Simulation summary

| Formula | Symmetry | Functional | Adsorption energy of H by RPBE [eV] | Adsorption energy of CO by RPBE [eV] | Adsorption energy of H less that of CO by RPBE [eV] |
|---|---|---|---|---|---|
| AlPd2(210) | Pnma | RPBE | -0.319 | -1.07 | 0.75 |